Calculated properties

DFT-PBEsol predicts that TiWSi2C4 (P3m1) has a lowest optical phonon at the zone centre (negative if imaginary) of 76.43 cm⁻¹.